First-principles data

When C6H16O4P2 (P-1) (at 4 GPa) is calculated with HSE06+D3, the calculated lowest direct band-gap energy E_dir is 5.396 eV.

We ran r²SCAN on SrLa2YIr intermetallic (P4/mmm) and found that its absorption cross section per unit volume of a small sphere in water from 400 to 700 nm is 22 μm²/μm³ and its absorption cross section per unit volume of a small sphere in water from 700 to 1350 nm is 7.5 μm²/μm³.

We ran HSE06 on YCl3·6H2O (P2/c) and found that its calculated band-gap energy is 7.05 eV.

We ran r²SCAN on Y4Ru3Pt intermetallic (Pmmm) and found that its absorption cross section per unit volume of a small sphere in water from 400 to 700 nm is 20 μm²/μm³ and its absorption cross section per unit volume of a small sphere in water from 700 to 1350 nm is 6.4 μm²/μm³.

When Y substituting for Ba (8-fold site) in Ba2Sc2O5 (P4/mmm) (1 in 8) is calculated with DD-r2SCANH (remark: doubtful), the net spin magnetic moment per cell is 0.500 μ_B and the maximum site-projected spin moment is 0.018 μ_B.

We ran r²SCAN on chromium platinum boride (CrPtB) (Cmcm) and found that its imaginary dielectric function ε2 (interband only) at 0.5 eV is 92, its imaginary dielectric function ε2 (interband only) at 0.75 eV is 66, its imaginary dielectric function ε2 (interband only) at 1 eV is 65, its imaginary dielectric function ε2 (interband only) at 1.25 eV is 50, its imaginary dielectric function ε2 (interband only) at 1.5 eV is 39 and its imaginary dielectric function ε2 (interband only) at 2 eV is 25.

We ran HSE06 on a neutral Sn vacancy (site 1 of 2) in CaSn2Bi2 (Cmcm) (30-atom cell) and found that its average DOS within approximately ±0.4 eV of the Fermi level is 0.409 states/eV per atom.

We ran r2SCAN+rVV10 on Ba5Al4Bi5 (P4nc) and found that its N(EF) including spin-orbit coupling is 0.43 per eV per atom.

When magnesium manganese chromium sulfide (MgMnCrS4) (C2/c) is calculated with HSE06, the calculated direct band gap is 0.92 eV.

We ran r²SCAN on lanthanum iridium telluride (La6Ir3Te) (P2_1/m) and found that its mean atoms-in-molecules (AIM) basin volume for La is 26.0 Å^3, its mean atoms-in-molecules (AIM) basin volume for Ir is 35.8 Å^3 and its mean atoms-in-molecules (AIM) basin volume for Te is 45.2 Å^3.

When NiAsSe (Pmn21) is calculated with optPBE-vdW, the ΔHf is -0.28 eV atom⁻¹.

We ran r²SCAN on cobalt ruthenium phosphide (CoRuP) (P4/nmm) and found that its Re εr at 633 nm wavelength is 9.6 and its imaginary relative permittivity (2nk) at 633 nm is 35.

We ran r2SCAN+rVV10 on PbS (lead sulfide) (I4/mmm) and found that its density-of-states mass of conduction electrons is 0.61 m0, its effective conduction band density of states (300 K) is 1.2e+19 cm^-3, its energy offset of the second conduction band from the first is 3.61 eV, its valence-band hole effective mass is 0.28 m0, its valence band DOS mass is 0.85 m0 and its Nv at 300 K is 2e+19 cm^-3. In the lab, PbS (halite, Fm-3m) shows a hole mass of 0.1 m_e (density-of-states).

We ran PBEsol on a neutral K vacancy in KTiS2 (R3m) (28-atom cell) and found that its average DOS within approximately ±0.4 eV of the Fermi level is 0.611 states/eV per atom.

We ran r²SCAN on SrSc4Ni5 intermetallic (P4/mmm) and found that its maximum ρλ over the transport axes is 33.4 ×10⁻¹⁶ Ω m².

When Mg30ZnFeO32 (P4/mmm) (at 300 K) is calculated with r2SCAN+U, the frequency ω at which the normalized cumulative κL reaches 50% is 70 cm^-1 and the frequency ω at which the normalized cumulative κL reaches 90% is 324 cm^-1.

We ran HSE06 on a neutral missing tungsten atom (VW) in ordered W0.5Mo0.5Si0.5Ge1.5 (Cm) (36-atom cell, from the pure elements) (remark: doubtful: it includes the strain energy of another functional's geometry) and found that its formation enthalpy is 2.24 eV.

We ran HSE06, with r2SCAN's spin-orbit correction on AuScO2 (R-3m) and found that its calculated energy gap of the photodiode's absorbing layer is 2.72 eV.

When cobalt germanide (Co3Ge) (Fm-3m) is calculated with r²SCAN, the DOS at EF is 0.74 per eV per atom.

We ran GW (G0W0@r2SCAN) on silver nickel manganese oxide (Ag2NiMnO4) (P2/m) and found that its spectral weight of the quasiparticle peak at the VBM is 0.69 and its QP weight at the CBM is 0.71.

When Al4Mg3C4S (P6_3/mmc) is calculated with r2SCAN with the gap of HSE06, with independent particles, the optical constant k of the film at 633 nm is 0.00 and the film RI at 633 nm is 2.66.

When Ti4PN3 (P6_3/mmc) is calculated with r²SCAN, the bulk elastic modulus is 247 GPa.

We ran HSE06 on rubidium americium chloride (RbAm2Cl8) (C2/m) and found that its calculated energy gap for one spin direction is 5.69 eV.

When Hf2Ni4ZnGa intermetallic (P-3m1) (-0.8% uniaxial strain along [1-100]) is calculated with mBEEF, the average DOS within approximately ±0.2 eV of the Fermi level is 0.609 states/eV per atom.